Computed values

| crystal | symmetry | case | functional | result |
|---|---|---|---|---|
| vanadium copper antimonide (V$_2$Cu$_3$Sb$_4$) | P6$_3$/mmc, hexagonal | - | r²SCAN | N_3d(E$_F$) of V in states/(eV·V atom) 0.62; N_3d(E$_F$) of Cu in states/(eV·Cu atom) 0.074; N_5s(E$_F$) of Sb in states/(eV·Sb atom) 0.007; N_5p(E$_F$) of Sb in states/(eV·Sb atom) 0.20 |
| lanthanum aluminum selenide (LaAlSe$_2$) | Pm, monoclinic | at 300 K | r²SCAN | a-axis lattice thermal conductivity of a single 100 nm grain 3.7 W/(m K); κ$_L$ along b in a single 100 nm grain 5.0 W/(m K); intragrain lattice thermal conductivity along c for a grain size of 100 nm 3.9 W/(m K) |
| ordered MgHf$_{0.5}$Ti$_{0.5}$N$_2$ | P2/m, monoclinic | electrons | HSE06 + SOC | peak thermoelectric power factor per relaxation time at 300 K for a thermopower magnitude of 100 μV/K or more 9.6 ×10¹⁰ W/(m K² s) |
| silver mercury indium sulfide (AgHg$_2$InS$_4$) | Cm, monoclinic | - | r2SCAN+rVV10 | N_4d(E$_F$) of Ag in states/(eV·Ag atom) 0.007; N_5d(E$_F$) of Hg in states/(eV·Hg atom) 0.00; N_5s(E$_F$) of In in states/(eV·In atom) 0.00; N_5p(E$_F$) of In in states/(eV·In atom) 0.00; N_3p(E$_F$) of S in states/(eV·S atom) 0.004 |